Simulation summary

1. Y8GaAs3Se4 in R-3m: r²SCAN average Bader charge of Y 1.76 e, average Bader charge of Ga -2.15 e, average Bader charge of As -1.94 e, average Bader charge of Se -1.52 e
2. monoclinic K$_{3}$PaGe$_{2}$Se$_{6}$ in C2/m: r2SCAN + spin-orbit coupling r2SCAN gap with SOC 1.17 eV
3. cubic TaPt in Pm$\bar{3}$m: RPA@r2SCAN heat of formation -0.3 eV/atom
4. Li2PdTeO6 in Pnn2: r²SCAN electron effective mass along c 1.5 m_e, effective mass of electrons along the crystallographic b axis 12 m_e, conduction-band effective mass along a 15 m_e
5. cubic LaRh$_{2}$(110)/Th3P4-type Th$_{3}$Sb$_{4}$(110): r2SCAN+rVV10 (remark: this method failed a lab check: work of separation) ideal work of separation (W$_{sep}$) 3.18 J/m2
6. monoclinic AsP in C2/m, carbon on the phosphorus site: HSE06 ε(+1/0) − E$_{v}$ 0.22 eV, E$_{c}$ − ε(+1/0) 0.04 eV
7. tetragonal Na$_{2}$TlAsO$_{4}$ in I$\bar{4}$2m: HSE06 average electron effective mass 0.67 m_e
8. hexagonal Ca$_{2}$Ga in P$\bar{6}$2m: r²SCAN imaginary part of the interband dielectric function at 3 eV 6.6, imaginary part of the interband dielectric function at 5 eV 4.8
9. FeSn in Pmma: r2SCAN + spin-orbit coupling spin magnetization 0.80 T
10. trigonal VSnS$_{2}$Se$_{2}$ in P$\bar{3}$m1, fixed NbSnS$_{2}$Se$_{2}$ cell: PBEsol+DMFT maximum dynamically screened moment of a d shell in the paramagnetic state 0.896 Bohr magnetons, instantaneous d-shell moment (maximum over sites) 1.970 Bohr magnetons, m*/m$_{band}$ 1.866
11. monoclinic La$_{2}$AcPuO$_{8}$ in P2/m: HSE06 calculated E$_{gap}$ 2.1 eV
12. trigonal Ti$_{6}$N(2$\bar{1}$$\bar{1}$1) surface in P$\bar{3}$1m, terminated by 3 Ti, with N beneath: r²SCAN work function Φ 3.9 eV
13. triclinic C$_{10}$H$_{9}$CuN$_{3}$O$_{6}$PV in P$\bar{1}$: r2SCAN+rVV10 stiffness coefficient c$_{44}$ 11.7 GPa, stiffness coefficient c$_{55}$ 8.9 GPa, stiffness coefficient c$_{66}$ 6.3 GPa, stiffness coefficient c$_{14}$ -2.5 GPa, stiffness coefficient c$_{15}$ -3.3 GPa, stiffness coefficient c$_{16}$ -1.8 GPa
14. Pd4Cu3Ga in I4/mmm: r²SCAN Fermi-level density of states 0.24 per eV per atom
15. monoclinic Cu$_{2}$In$_{2}$Se$_{3}$S in C2, n-type conduction: HSE06 + spin-orbit coupling maximum power factor divided by relaxation time at room temperature 1.2 ×10¹⁰ W/(m K² s), maximum power factor divided by relaxation time at 600 K 3.3 ×10¹⁰ W/(m K² s), maximum power factor divided by relaxation time at 900 K 6.0 ×10¹⁰ W/(m K² s)
16. orthorhombic Ag$_{2}$Nb(S$_{2}$)(P$_{2}$S$_{6}$) in Pnma, using the r²SCAN-relaxed structure: HSE06 calculated E$_{gap}$ 2.6 eV